Calculated properties

AgCu5 (P4/mmm) was studied in PBEsol, where its unit cell volume equals 73.53 Å³ and its number of formula units Z equals 1.
Al5AsSb4 (R3m) was studied in r2SCAN, where its unit cell volume (hexagonal axes) equals 845.5 Å³ and its number of formula units Z equals 3.
tetragonal niobium selenide (Nb2Se5) (I4/mmm, No. 139) was studied in AM05, where its unit cell volume equals 553.1 Å³, its number of formula units Z equals 2 and its volume per atom equals 39.50 Å³.
orthorhombic intermetallic YIrSn2 (Cmcm, No. 63) was studied in r2SCAN, where its unit cell volume (16 atoms) equals 349.6 Å³.
Within r2SCAN, orthorhombic GaAl2PAs2 (Imm2, No. 44) is found to have a unit cell volume (Z = 2) of 263.9 Å³ and a volume per atom of 21.99 Å³.
Within r2SCANh, monoclinic Ag2HgSiSeS3 (Cm, No. 8) is found to have a unit cell volume of 369.4 Å³, a number of atoms in the cell of 16 and a volume per atom of 23.09 Å³.
Within PBE, TiVSi4 (F222) is found to have a unit cell volume (24 atoms) of 322.5 Å³.
Within PBE, Li2Ni6B (Fm-3m) is found to have a unit cell volume of 390.6 Å³, a number of atoms in the cell of 36 and a volume per atom of 10.85 Å³.